Formula	Symmetry	Case	Functional	Result
AgCuRu	P3m1, #156	lattice parameters set to AgCuAl values	GGA-PBEsol	resistivity times mean free path, ρλ (in the basal plane) 6.134 10⁻¹⁶ Ω m²; resistivity times mean free path, ρλ (along c) 9.184 10⁻¹⁶ Ω m²
cubic LaH2	-	+0.5% biaxial strain parallel to (001)	r²SCAN	resistivity times mean free path, ρλ (in the basal plane) 17.54 10⁻¹⁶ Ω m²; resistivity times mean free path, ρλ (along c) 17.13 10⁻¹⁶ Ω m²; energy relative to the unstrained cell 0.229 meV/atom; mean in-plane stress, positive in tension 0.469 GPa
PtTe	P-6m2, #187	lattice parameters set to ZrTe values	r²SCAN	resistivity times mean free path, ρλ (in the basal plane) 10.77 10⁻¹⁶ Ω m²; resistivity times mean free path, ρλ (along c) 7.821 10⁻¹⁶ Ω m²
rock-salt ScS	-	ε_[001] = +2.4%, uniaxial	r²SCAN	resistivity times mean free path, ρλ (in the basal plane) 8.533 10⁻¹⁶ Ω m²; resistivity times mean free path, ρλ (along c) 9.138 10⁻¹⁶ Ω m²; energy relative to the unstrained cell 6.865 meV/atom; uniaxial stress, positive in tension 5.021 GPa
β-Sn	-	+1.5% biaxial strain parallel to (001)	r²SCAN	resistivity times mean free path, ρλ (in the basal plane) 8.286 10⁻¹⁶ Ω m²; resistivity times mean free path, ρλ (along c) 9.872 10⁻¹⁶ Ω m²; energy relative to the unstrained cell 3.414 meV/atom; mean in-plane stress, positive in tension 1.360 GPa
RuCu2	I4/mmm, #139	-	GGA-PBEsol	resistivity times mean free path, ρλ (in the basal plane) 4.782 10⁻¹⁶ Ω m²; resistivity times mean free path, ρλ (along c) 16.95 10⁻¹⁶ Ω m²
NbTa2C3	I4/mmm	-	GGA-PBEsol	resistivity times mean free path, ρλ (in the basal plane) 6.853 10⁻¹⁶ Ω m²; resistivity times mean free path, ρλ (along c) 20.88 10⁻¹⁶ Ω m²; Poisson's ratio (Hill average) 0.214; longitudinal speed of sound in a polycrystal 7.263 km/s; transverse speed of sound in a polycrystal 4.382 km/s; elastic Debye temperature 649.2 K
TiRu2Al	P4/mmm	-	GGA-PBEsol	resistivity times mean free path, ρλ (in the basal plane) 10.87 10⁻¹⁶ Ω m²; resistivity times mean free path, ρλ (along c) 7.550 10⁻¹⁶ Ω m²
RbN2	I4/mmm, #139	lattice parameters set to RbO2 values	r²SCAN	resistivity times mean free path, ρλ (in the basal plane) 20.21 10⁻¹⁶ Ω m²; resistivity times mean free path, ρλ (along c) 10.46 10⁻¹⁶ Ω m²
rock-salt ZrN	-	ε_biax = -3% in the (001) plane, all other strains zero	GGA-PBEsol	resistivity times mean free path, ρλ (in the basal plane) 6.163 10⁻¹⁶ Ω m²; resistivity times mean free path, ρλ (along c) 6.541 10⁻¹⁶ Ω m²; energy relative to the unstrained cell 51.18 meV/atom; mean in-plane stress, positive in tension -25.43 GPa
WCSi	I4mm, #107	-	GGA-PBEsol	resistivity times mean free path, ρλ (in the basal plane) 10.12 10⁻¹⁶ Ω m²; resistivity times mean free path, ρλ (along c) 8.981 10⁻¹⁶ Ω m²
InGaP2	R-3m	-	GGA-PBEsol	resistivity times mean free path, ρλ (in the basal plane) 8.745 10⁻¹⁶ Ω m²; resistivity times mean free path, ρλ (along c) 8.784 10⁻¹⁶ Ω m²
TiCuAl	I4mm, #107	-	r²SCAN	resistivity times mean free path, ρλ (in the basal plane) 14.32 10⁻¹⁶ Ω m²; resistivity times mean free path, ρλ (along c) 9.955 10⁻¹⁶ Ω m²
δ-TiH2	-	ε_biax = -4.5% in the (001) plane, all other strains zero	r²SCAN	resistivity times mean free path, ρλ (in the basal plane) 12.91 10⁻¹⁶ Ω m²; resistivity times mean free path, ρλ (along c) 12.63 10⁻¹⁶ Ω m²; energy relative to the unstrained cell 26.80 meV/atom; mean in-plane stress, positive in tension -15.38 GPa
TiTaC2	P4/mmm	on the lattice of ZrTaC2	GGA-PBEsol	resistivity times mean free path, ρλ (in the basal plane) 10.12 10⁻¹⁶ Ω m²; resistivity times mean free path, ρλ (along c) 9.960 10⁻¹⁶ Ω m²
InPd	P-6m2	on the lattice of LiPd	r²SCAN	resistivity times mean free path, ρλ (in the basal plane) 13.15 10⁻¹⁶ Ω m²; resistivity times mean free path, ρλ (along c) 7.282 10⁻¹⁶ Ω m²
hcp Sr	-	-	GGA-PBEsol	resistivity times mean free path, ρλ (in the basal plane) 40.87 10⁻¹⁶ Ω m²; resistivity times mean free path, ρλ (along c) 19.09 10⁻¹⁶ Ω m²
rock-salt LaS	Fm-3m	+2% biaxial strain in the (001) plane	r²SCAN	resistivity times mean free path, ρλ (in the basal plane) 12.11 10⁻¹⁶ Ω m²; resistivity times mean free path, ρλ (along c) 10.92 10⁻¹⁶ Ω m²; energy relative to the unstrained cell 13.25 meV/atom; mean in-plane stress, positive in tension 3.894 GPa
TaIrNiAl	P4mm, #99	-	GGA-PBEsol	resistivity times mean free path, ρλ (in the basal plane) 8.025 10⁻¹⁶ Ω m²; resistivity times mean free path, ρλ (along c) 14.49 10⁻¹⁶ Ω m²; Poisson's ratio (Hill average) 0.291; longitudinal speed of sound in a polycrystal 5.247 km/s; transverse speed of sound in a polycrystal 2.848 km/s; elastic Debye temperature 395.5 K
hcp Li	P63/mmc, #194	-	GGA-PBEsol	resistivity times mean free path, ρλ (in the basal plane) 9.883 10⁻¹⁶ Ω m²; resistivity times mean free path, ρλ (along c) 9.295 10⁻¹⁶ Ω m²
4H-Ag	P63/mmc	at 7.5 GPa	r²SCAN	resistivity times mean free path, ρλ (in the basal plane) 8.298 10⁻¹⁶ Ω m²; resistivity times mean free path, ρλ (along c) 8.519 10⁻¹⁶ Ω m²
Hf2CP	R3m, #160	-	r²SCAN	resistivity times mean free path, ρλ (in the basal plane) 19.84 10⁻¹⁶ Ω m²; resistivity times mean free path, ρλ (along c) 13.78 10⁻¹⁶ Ω m²
δ′-NbN	P63/mmc, #194	under 8 GPa pressure	r²SCAN	resistivity times mean free path, ρλ (in the basal plane) 27.76 10⁻¹⁶ Ω m²; resistivity times mean free path, ρλ (along c) 19.51 10⁻¹⁶ Ω m²
ScCu2	I4/mmm	-	GGA-PBEsol	resistivity times mean free path, ρλ (in the basal plane) 12.50 10⁻¹⁶ Ω m²; resistivity times mean free path, ρλ (along c) 15.25 10⁻¹⁶ Ω m²